Simulation summary

Within r2SCAN, B$_{4}$P$_{4}$N$_{4}$Se$_{3}$ (C2/m) is found to have a unit-cell volume of 2552 Å³ and a number of atoms in the cell of 120. Within r2SCAN, Y$_{5}$SiSe$_{4}$ (Immm) is found to have a unit-cell volume (20 atoms) of 484.8 Å³. Within CHGNet 0.3.0+D3(BJ) (machine-learned potential), Ta2O5 (P21/m) is found to have a unit-cell volume (14 atoms) of 171.0 Å³. ordered Si$_{0.5}$Ge$_{0.5}$ (P6$_{3}$/mmc) was studied in PET-OMat-S (machine-learned potential) (remark: doubtful: it relaxed to a cell whose proportions differ from the given one's by over 8%), where its unit-cell volume (4 atoms) equals 73.68 Å³. Within r2SCAN, LaPtGe$_{3}$ (I4mm) is found to have a unit-cell volume of 203.1 Å³ and a number of formula units Z of 2. YScCuAl (F$\bar{4}$3m) was studied in r2SCAN, where its unit-cell volume equals 329.0 Å³ and its number of atoms in the cell equals 16. Within r2SCAN, 4H-germanium (P6$_{3}$/mmc) is found to have a unit-cell volume (8 atoms) of 182.9 Å³. Within r2SCAN, Hf$_{4}$Ni$_{15}$Sn (P4/mmm) is found to have a unit-cell volume (Z = 1) of 251.6 Å³ and a volume per atom of 12.58 Å³. Within HSE06, Pb$_{2}$MgCrO$_{6}$ (I4/m) is found to have a unit-cell volume of 232.0 Å³ and a number of atoms in the cell of 20. Within r2SCAN+rVV10, B$_{2}$NSb (R3m) is found to have a unit-cell volume (hexagonal axes, 24 atoms) of 291.9 Å³. Within LAK, rhombohedral LaAlO3 (R-3c) is found to have a unit-cell volume (hexagonal axes) of 334.5 Å³ and a number of atoms in the cell of 30. Within MACE-MPA-0 (machine-learned potential), RuCoSi$_{2}$ (P2$_{1}$) is found to have a unit-cell volume (Z = 2) of 96.56 Å³ and a volume per atom of 12.07 Å³. Within r2SCAN, RuP4 (C2221) is found to have a unit-cell volume of 310.6 Å³ and a number of atoms in the cell of 20. Within PBEsol, AlBN2 (P3m1) is found to have a unit-cell volume of 32.96 Å³ and a number of formula units Z of 1. HfNi$_{6}$Al (P4/mmm) was studied in PBE, where its unit-cell volume equals 97.11 Å³ and its number of formula units Z equals 1. Within PET-OMAD-S (machine-learned potential), InGa$_{2}$As$_{3}$ (C2/m) is found to have a unit-cell volume of 595.7 Å³ and a number of formula units Z of 4. Hf$_{3}$Sn (P6$_{3}$/mmc) was studied in SevenNet-l3i5 (machine-learned potential), where its unit-cell volume (8 atoms) equals 173.9 Å³. ordered Hf$_{1.5}$Zr$_{0.5}$Pd (P4mm) was studied in PET-OMAD-S (machine-learned potential), where its unit-cell volume equals 114.2 Å³ and its number of atoms in the cell equals 6. Within LDA, SrFe$_{2}$HfO$_{6}$ (P4/mmm) is found to have a unit-cell volume of 97.94 Å³ and a number of atoms in the cell of 10. HfVSi (P4/nmm) was studied in r2SCAN, where its unit-cell volume equals 95.04 Å³ and its number of formula units Z equals 2. Within optB88-vdW, ZnRuAs (P$\bar{6}$2m) is found to have a unit-cell volume of 138.8 Å³ and a number of atoms in the cell of 9. Within SevenNet-0 (machine-learned potential), CsAu$_{3}$S$_{2}$ (P$\bar{3}$m1) is found to have a unit-cell volume of 197.1 Å³ and a number of formula units Z of 1. Within r2SCAN, ZnTa2O5 (Amm2) is found to have a unit-cell volume (Z = 20) of 2221 Å³ and a volume per atom of 13.88 Å³. HfTiTa2Ge2 (P4mm) was studied in PET-OMAD-S (machine-learned potential), where its unit-cell volume equals 104.2 Å³ and its number of formula units Z equals 1. Within HSE06, rhombohedral cesium germanium iodide is found to have a unit-cell volume (hexagonal axes, 15 atoms) of 675.1 Å³. RbGdO$_{2}$ (R$\bar{3}$m) was studied in PBE, where its unit-cell volume (hexagonal axes) equals 217.4 Å³ and its number of formula units Z equals 3. FeNi2 (Cmmm) was studied in PBEsol, where its unit-cell volume (Z = 4) equals 127.9 Å³ and its volume per atom equals 10.66 Å³. RaNi$_{2}$Zn (Pmma) was studied in r2SCAN, where its unit-cell volume (8 atoms) equals 173.5 Å³. Within LDA, Zr$_{2}$InAs (R3m) is found to have a unit-cell volume (hexagonal axes) of 256.6 Å³ and a number of atoms in the cell of 12. Fe$_{4}$Ni (Fmmm) was studied in PET-OMat-S (machine-learned potential), where its unit-cell volume (20 atoms) equals 228.3 Å³ and its volume per atom equals 11.42 Å³. WMoOBr$_{7}$ (P1) was studied in r2SCAN+rVV10, where its unit-cell volume equals 605.8 Å³ and its number of formula units Z equals 2. CuZn3 (P3m1) was studied in r2SCAN, where its unit-cell volume equals 211.5 Å³, its number of atoms in the cell equals 16 and its volume per atom equals 13.22 Å³.